{"formula": "In₃Al₂N₂As₃", "sg": "#160", "xc": "BEEF-vdW", "electronic density of states near the Fermi level (within about 0.2 eV) [states/eV per atom]": 0.076}